{"compound": "Ti2CrGa", "space_group": "P4/mmm", "method": "r²SCAN + SOC", "orbital moments (spins along c, Ti) [μB]": -0.004, "orbital moments (spins along c, Cr) [μB]": -0.006, "orbital moments (spins along a, Ti) [μB]": -0.005}
{"compound": "Rb4Mg3VF12", "space_group": "Im-3m, No. 229", "method": "r²SCAN + SOC", "orbital moments (spins along a, V) [μB]": -0.026}
{"compound": "TaCrIr2", "space_group": "P4/mmm", "method": "r²SCAN + SOC", "orbital moments (spins along b, Cr) [μB]": 0.034}
{"compound": "Cu2CrTe4", "space_group": "I-42m, No. 121", "method": "r²SCAN + SOC", "orbital moments (spins along c, Cu) [μB]": 0.004, "orbital moments (spins along c, Cr) [μB]": -0.012, "orbital moments (spins along a, Cr) [μB]": -0.030}